Calculated properties

Formula	Space group	System	Theory	Remark	Result
ordered Cd₀.₅Zn₀.₅Se	#156	vacant Se site, Wyckoff position 1b at (1/3, 2/3, 0.85), growth conditions that minimize the defect formation energy	r2SCAN+rVV10 with HSE06 band edges	further charges may be stable	defect formation energy of the +2 charge state for EF at the valence band edge -0.11 eV; defect formation energy of the +1 charge state for EF at the valence band edge 0.62 eV; defect formation energy of the 0 charge state for EF at the valence band edge 0.60 eV
InSiSe₃	#12	H interstitial, in the growth regime where the defect forms most readily	r2SCAN+rVV10 with HSE06 band edges	-	defect formation energy of the +1 charge state for EF at the valence band edge 0.92 eV; defect formation energy of the 0 charge state for EF at the valence band edge 1.95 eV; defect formation energy of the -1 charge state for EF at the valence band edge 2.22 eV